Calculated properties

time-dependent r2SCAN gives D019 Fe3Sn a TDDFT principal electron energy-loss peak position of 18.7 eV.
time-dependent r2SCAN gives W5Ir2B14 in Pmmn, #59 a TDDFT principal electron energy-loss peak position of 26.4 eV.
time-dependent r2SCAN predicts that Cr2TcS4 in C2/m, #12 has a TDDFT principal electron energy-loss peak position of 23.4 eV.
time-dependent r2SCAN predicts that β-Sn in I41/amd has a TDDFT principal electron energy-loss peak position of 13.6 eV.